With Boltzmann equation in r²SCAN, we obtain for CaAg2Sc2V2SiO12 (I41/acd) (temperature: 300) a mean width of the phonons, as a share of their frequency, in r2SCAN at 300 K of 3.9 % and a share of the lattice thermal conductivity that is tunnelling between modes at 300 K by the Boltzmann equation in r2SCAN of 59.21 %.